1. orthorhombic NaV₂O₅ (space group Pmmn): DFT-HSE06 formation energy per atom -2.45 eV atom⁻¹
2. triclinic Li₄CrSbPo₂O₁₂ (space group P1): r2SCAN shifted to the HSE06 gap index of refraction at 31° to the b-axis for a wavelength of 589 nm 3.02, principal refractive index at 589 nm (axis inclined 35° to c) 3.41, RI at 589 nm (vibration direction 38° from a) 3.63
3. tetragonal RbKAgO(NO₃) (space group P4): DFT-r2SCAN net magnetic moment μ 0.00 μB per atom
4. Sn5(BF4)F9 (space group P21/c), F vacancy, site 4e at 0.12 0.02 0.5: r2SCAN+rVV10 with HSE06 band edges (remark: further charges may be stable) zero-phonon line for hole capture in charge state 0 3.03 eV, relaxation energy for hole capture in charge state 0 1.80 eV, mean phonon energy ħω for hole capture at q = 0 28 meV, classical NMP hole-capture barrier (initial charge state 0) 0.21 eV, vertical emission energy for radiative hole capture by the 0 state 1.23 eV, photoluminescence linewidth at 300 K for recombination of a valence-band hole with the defect in charge state 0 0.75 eV
5. tetragonal Zr₄IrZn (space group I422): DFT-r2SCAN Zr 4d partial density of states at the Fermi level per eV per Zr atom 1.08, Ir 5d partial density of states at the Fermi level per eV per Ir atom 0.32, Zn 3d partial density of states at the Fermi level per eV per Zn atom 0.025
6. LaTeF (space group P63/mmc): HSE06+SOC undoped electrical conductivity over relaxation time at 900 K 0.00074 ×10¹⁸ per Ω m s
7. monoclinic Tl₂Fe(CO₃)₂ (space group C2/m): r2SCAN+U+rVV10 shifted to the HSE06 gap static index of refraction (electronic only) 2.05, clamped-ion dielectric permittivity ε(∞) 4.20, index of refraction at 589 nm 2.12, static electronic birefringence 0.234, optical birefringence at 589 nm 0.265, Abbe number (ν_d) 19
8. cubic Cs₂CdFe(CN)₆ (space group Fm3̄m): r2SCAN shifted to the HSE06 gap photon energy at which the direct absorption coefficient reaches 10 μm⁻¹ 6.33 eV, direct contribution to the absorption coefficient at 589 nm 0.00 per μm, theoretical maximum power conversion efficiency of a 0.5 μm thick solar cell from direct absorption 0.0 %
9. Na₄Ga₃Ge₃O₁₂I sodalite, at a temperature of 600 K: DFT-r2SCAN 50% quantile of the κ_L-weighted phonon frequency distribution 33 cm^-1, 90% quantile of the κ_L-weighted phonon frequency distribution 130 cm^-1
10. KAuF6 (space group R-3m): optPBE-vdW lowest q = 0 optical phonon frequency ν_opt (minus sign if imaginary) -54.55 cm^-1
11. tetragonal CaRu₂GeAs (space group I4mm): DFT (LDA) mean atomic volume 17.3 Å3/atom
12. cubic ScMnFe₄ (space group F4̄3m): DFT-r2SCAN mass density 6.39 g/cc
13. KScP2O7 (space group P21/c): r2SCAN+SOC VB spin splitting 0.00 meV, valence-band spin-splitting constant 0.00 eV Å, spin-splitting energy ΔE (CB) 0.00 meV, coefficient α of the linear-in-k spin splitting in the conduction band 0.00 eV Å
14. Ag6TaVS8 (space group P-4m2): r2SCAN+rVV10 and r2SCAN frequency ω of the strongest infrared-active mode 374 cm^-1, IR intensity of the most intense mode 417 km/mol, infrared intensity sum 1149 km/mol, maximum polar-mode LO frequency ω_LO 406 cm^-1
15. CaSiO3 (space group Imma): DFT-HSE06 calculated energy band gap 5.99 eV
16. orthorhombic Sn₂O(CN₂) (space group Pccn), positive charge carriers (holes): HSE06+SOC peak thermoelectric power factor per relaxation time at 300 K 3.3 ×10¹⁰ W/(m K² s), peak thermoelectric power factor per relaxation time at 600 K 9.1 ×10¹⁰ W/(m K² s), peak thermoelectric power factor per relaxation time at 900 K 16 ×10¹⁰ W/(m K² s)
17. alpha-NaFeO2-type KBiS₂: r2SCAN+SOC (remark: The undoped crystal's own electrons and holes change the coefficient by 10 μV/K or more up to 10¹⁸ per cm³ at 900 K, and the second set's often at heavier doping and lower temperature too. Those values hang on the gap, and on giving electrons and holes the same relaxation time. r2SCAN usually makes a gap too narrow. HSE06 gives these bands a gap of 1.54 eV) thermoelectric power of the undoped crystal parallel to the a axis at 900 K -417 μV K⁻¹, thermopower S (undoped, c direction, 900 K) -348 μV K⁻¹
18. RbHBrCl (space group Cm): r2SCAN+rVV10 formation energy per atom -1.28 eV atom⁻¹
19. Rb2NaZnBi2 (space group Ibam): r2SCAN+rVV10 density of states at the Fermi level 0.56 per eV per atom
20. CuP2 (space group P21/c): DFT-r2SCAN mass density 4.35 g/cc, formation energy ΔE_cp relative to the most competing phases -23 meV per atom, cohesive energy E_c 3.72 eV atom⁻¹; vs experimental value: density 4.2 g/cm³
21. NaGaSn2Cl6 (space group R3): r2SCAN+rVV10 mean atomic volume 28.3 Å3/atom
22. LiCuF4 (space group C2/m): DFT-r2SCAN mean atomic volume 10.7 Å3/atom
23. rhombohedral Ga₃AlBAs₅ (space group R3m): DFT-PBEsol incompressibility 77 GPa
24. monoclinic ZrV₂O₆ (space group Cm): r2SCAN+U P_s 18.6 μC/cm2, upper bound on the polarization switching barrier 0.8 meV per atom